Simulation summary

Crystal; Symmetry; Theory; Result
alpha-CsCl; -; PBEsol; "volume of the unit cell 67.08 Å³; number of atoms in the cell 2"
Al4As2Se3; I41/amd; r2SCAN+rVV10; "volume of the unit cell 3469 Å³; number of atoms in the cell 144; volume per atom 24.09 Å³"
YScZnIn; P42/mmc; PET-OMat-S (machine-learned potential); "volume of the unit cell 183.6 Å³; number of atoms in the cell 8"
rock-salt ZrN; Fm-3m; PBEsol; volume of the unit cell (Z = 4) 94.49 Å³
TaNb3As4O4; Cm; PBEsol; "volume of the unit cell 468.4 Å³; number of formula units Z 2"
BeSiP2; I-42d; r2SCAN; "volume of the unit cell 267.2 Å³; number of formula units Z 4; volume per atom 16.70 Å³"
Ge3N4; I-43d; TM; volume of the unit cell (Z = 4) 314.9 Å³
K2U3O9; P4mm; r2SCAN; volume of the unit cell (14 atoms) 231.6 Å³